triclinic IMo2Se3Tc (P-1) by r2SCAN+rVV10 -> lattice thermal conductivity in its best direction at 300 K by the Boltzmann equation in r2SCAN 7.45 W/(m K)
SnGeTe<sub>2</sub> (R3m, no. 160) by DFT (r2SCAN) -> lattice thermal conductivity in its best direction at 300 K by the Boltzmann equation in r2SCAN 1.50 W/(m K)
ZnInON (P3m1, no. 156), temperature: 300 by DFT (r2SCAN) -> lattice thermal conductivity in its best direction at 300 K by the Boltzmann equation in r2SCAN 25.17 W/(m K), mean lattice thermal conductivity with one isotope of each element at 300 K by the Boltzmann equation in r2SCAN 22.45 W/(m K), share of the heat-carrying phonons' scattering that is by four-phonon collisions at 300 K by the Boltzmann equation in r2SCAN 10.3 %, free path beyond which half of the heat is carried at 300 K by the Boltzmann equation in r2SCAN 114.5 nm, lattice thermal conductivity along a at 300 K by the Boltzmann equation in r2SCAN 20.40 W/(m K), lattice thermal conductivity along b at 300 K by the Boltzmann equation in r2SCAN 20.40 W/(m K)
Be<sub>3</sub>TeSe<sub>2</sub> (Cc, no. 9), temperature: 300, grain: 20 by r2SCAN+rVV10 -> lattice thermal conductivity in its best direction at 300 K by the Boltzmann equation in r2SCAN 44.48 W/(m K), mean lattice thermal conductivity with one isotope of each element at 300 K by the Boltzmann equation in r2SCAN 64.29 W/(m K), share of the heat-carrying phonons' scattering that is by four-phonon collisions at 300 K by the Boltzmann equation in r2SCAN 5.5 %, free path beyond which half of the heat is carried at 300 K by the Boltzmann equation in r2SCAN 219.5 nm, lattice thermal conductivity along a at 300 K by the Boltzmann equation in r2SCAN 43.18 W/(m K), lattice thermal conductivity along b at 300 K by the Boltzmann equation in r2SCAN 38.77 W/(m K)
Ag<sub>2</sub>CdGeTe<sub>4</sub> (I-4, no. 82) by DFT (r2SCAN) -> lattice thermal conductivity in its best direction at 300 K by the Boltzmann equation in r2SCAN 1.11 W/(m K), mean lattice thermal conductivity with one isotope of each element at 300 K by the Boltzmann equation in r2SCAN 1.10 W/(m K), share of the heat-carrying phonons' scattering that is by four-phonon collisions at 300 K by the Boltzmann equation in r2SCAN 27.4 %, free path beyond which half of the heat is carried at 300 K by the Boltzmann equation in r2SCAN 61.5 nm, lattice thermal conductivity along a at 300 K by the Boltzmann equation in r2SCAN 1.08 W/(m K), lattice thermal conductivity along b at 300 K by the Boltzmann equation in r2SCAN 1.08 W/(m K)
ZnGa2SnAs4 (I-4), temperature: 300 by r2SCAN+rVV10 -> lattice thermal conductivity in its best direction at 300 K by the Boltzmann equation in r2SCAN 23.10 W/(m K), mean lattice thermal conductivity with one isotope of each element at 300 K by the Boltzmann equation in r2SCAN 23.05 W/(m K), share of the heat-carrying phonons' scattering that is by four-phonon collisions at 300 K by the Boltzmann equation in r2SCAN 9.4 %, free path beyond which half of the heat is carried at 300 K by the Boltzmann equation in r2SCAN 268.5 nm, lattice thermal conductivity along a at 300 K by the Boltzmann equation in r2SCAN 23.10 W/(m K), lattice thermal conductivity along b at 300 K by the Boltzmann equation in r2SCAN 23.10 W/(m K)
aluminum orthoborate (P6<sub>3</sub>22, no. 182), temperature: 300 by DFT (r2SCAN) -> lattice thermal conductivity in its best direction at 300 K by the Boltzmann equation in r2SCAN 31.04 W/(m K), mean lattice thermal conductivity with one isotope of each element at 300 K by the Boltzmann equation in r2SCAN 30.52 W/(m K), share of the heat-carrying phonons' scattering that is by four-phonon collisions at 300 K by the Boltzmann equation in r2SCAN 3.0 %, free path beyond which half of the heat is carried at 300 K by the Boltzmann equation in r2SCAN 34.6 nm, lattice thermal conductivity along a at 300 K by the Boltzmann equation in r2SCAN 29.65 W/(m K), lattice thermal conductivity along b at 300 K by the Boltzmann equation in r2SCAN 29.65 W/(m K)
CdZnI<sub>4</sub> (P-43n, no. 218), temperature: 300 by DFT (r2SCAN) -> lattice thermal conductivity in its best direction at 300 K by the Boltzmann equation in r2SCAN 0.20 W/(m K), mean lattice thermal conductivity with one isotope of each element at 300 K by the Boltzmann equation in r2SCAN 0.20 W/(m K), share of the heat-carrying phonons' scattering that is by four-phonon collisions at 300 K by the Boltzmann equation in r2SCAN 26.0 %, free path beyond which half of the heat is carried at 300 K by the Boltzmann equation in r2SCAN 13.9 nm, lattice thermal conductivity along a at 300 K by the Boltzmann equation in r2SCAN 0.20 W/(m K), lattice thermal conductivity along b at 300 K by the Boltzmann equation in r2SCAN 0.20 W/(m K)
AgHg<sub>2</sub>AlTe<sub>4</sub> (I-42m, no. 121), temperature: 300 by r2SCAN+rVV10 -> lattice thermal conductivity in its best direction at 300 K by the Boltzmann equation in r2SCAN 0.64 W/(m K), mean lattice thermal conductivity with one isotope of each element at 300 K by the Boltzmann equation in r2SCAN 0.58 W/(m K), share of the heat-carrying phonons' scattering that is by four-phonon collisions at 300 K by the Boltzmann equation in r2SCAN 38.0 %, free path beyond which half of the heat is carried at 300 K by the Boltzmann equation in r2SCAN 19.2 nm, lattice thermal conductivity along a at 300 K by the Boltzmann equation in r2SCAN 0.64 W/(m K), lattice thermal conductivity along b at 300 K by the Boltzmann equation in r2SCAN 0.64 W/(m K)
Mg2ZnF6 (Pnnm), temperature: 300 by DFT (r2SCAN) -> lattice thermal conductivity in its best direction at 300 K by the Boltzmann equation in r2SCAN 13.99 W/(m K), mean lattice thermal conductivity with one isotope of each element at 300 K by the Boltzmann equation in r2SCAN 9.68 W/(m K), share of the heat-carrying phonons' scattering that is by four-phonon collisions at 300 K by the Boltzmann equation in r2SCAN 8.0 %, free path beyond which half of the heat is carried at 300 K by the Boltzmann equation in r2SCAN 18.3 nm, lattice thermal conductivity along a at 300 K by the Boltzmann equation in r2SCAN 6.42 W/(m K), lattice thermal conductivity along b at 300 K by the Boltzmann equation in r2SCAN 8.30 W/(m K)
SnGe<sub>4</sub>Te<sub>4</sub>Se (R3m, no. 160) by r2SCAN+rVV10 -> lattice thermal conductivity in its best direction at 300 K by the Boltzmann equation in r2SCAN 2.95 W/(m K)
ZnInPS (R3m, no. 160) by DFT (r2SCAN) -> lattice thermal conductivity in its best direction at 300 K by the Boltzmann equation in r2SCAN 15.05 W/(m K), rise in the lattice thermal conductivity in r2SCAN at 300 K with one isotope of each element 1.53 %
ZnPtTeO<sub>6</sub> (P4<sub>2</sub>nm, no. 102), temperature: 300 by DFT (r2SCAN) -> lattice thermal conductivity in its best direction at 300 K by the Boltzmann equation in r2SCAN 19.81 W/(m K), mean lattice thermal conductivity with one isotope of each element at 300 K by the Boltzmann equation in r2SCAN 17.91 W/(m K), share of the heat-carrying phonons' scattering that is by four-phonon collisions at 300 K by the Boltzmann equation in r2SCAN 7.7 %, free path beyond which half of the heat is carried at 300 K by the Boltzmann equation in r2SCAN 66.0 nm, lattice thermal conductivity along a at 300 K by the Boltzmann equation in r2SCAN 16.32 W/(m K), lattice thermal conductivity along b at 300 K by the Boltzmann equation in r2SCAN 16.32 W/(m K)